We ran GGA-PBE on cristobalite-type boron arsenate (at 6 GPa) and found that its me* is 0.66 m₀.

When In₅P₃S₂Br₂ [Imm2, No. 44] is calculated with r2SCAN+rVV10, the me* is 0.20 m₀.

We ran GGA-PBEsol on rock-salt lithium chloride (under biaxial strain of +4.5% in the (110) plane) and found that its me* is 0.46 m₀.

When Sc₂InAlN₄ [P2/m, No. 10] (under biaxial strain of -1% in the (010) plane) is calculated with GGA-PBE (remark: doubtful), the me* is 0.52 m₀.